At the HSE06+D3 level, an atomically thin sheet of SrH2S2 (two layers, turned 180°, H over H) shows a computed band gap of 4.79 eV.

At the hybrid DFT (HSE06) level, Ga4N2PAs (Cm) (+3.38% shear strain between [010] and [100]) shows a computed band gap of 0.00 eV.

According to r2SCAN+rVV10, orthorhombic GaBi (Pbcm, no. 57) has a computed band gap of 0.00 eV.

According to hybrid DFT (HSE06), rhombohedral Sc6IrO12 (R-3, no. 148) has a computed band gap of 2.10 eV.

According to sX-LDA, NbMo2Si6 (C222) (+2% biaxial strain in the (001) plane) has a computed band gap of 0.00 eV.

According to DFT (r2SCAN), orthorhombic ordered PbHg0.5Zn0.5Te2 (Pmm2, no. 25) has a computed band gap of 0.16 eV.

According to DFT (r2SCAN), monoclinic Na3Cu(CO3)(PO4) (P21/m, no. 11) has a computed band gap of 1.42 eV.

According to hybrid DFT (HSE06), monoclinic CuGaI2Br2 (C2, no. 5) has a computed band gap of 3.11 eV.